At the r2SCAN level, PdNi2Sc3 (P4/mmm, tetragonal) shows a nearest neighbours (Sc–Ni) of 2.73 Å and a nearest neighbours (Sc–Pd) of 2.83 Å.
According to r2SCAN, Ba2CePtO6 (Fm-3m) has a nearest neighbours (Pt–O) of 2.01 Å, a nearest neighbours (Ce–O) of 2.21 Å and a nearest neighbours (Ba–O) of 2.98 Å.
According to r2SCAN+rVV10 shifted to the HSE06 gap, VAgK2S4 (Fddd, orthorhombic) has a refractive index at long wavelengths of 2.29, an electronic permittivity of 5.25, a refractive index at 589 nm of 2.55, a birefringence at long wavelengths of 0.148, a birefringence at 589 nm of 0.181 and an onset of direct absorption at 1 per μm of 2.44 eV.
At the r2SCAN level, IrNiMoV (Pmmm, orthorhombic) shows a plasma frequency of 5.77 eV, a rms Fermi velocity of 5.34 ×10⁵ m/s, a resistivity times mean free path of 8.57 ×10⁻¹⁶ Ω m², a lowest plasma frequency of 5.48 eV, a highest plasma frequency of 5.98 eV and a resistivity times mean free path along best axis of 7.72 ×10⁻¹⁶ Ω m².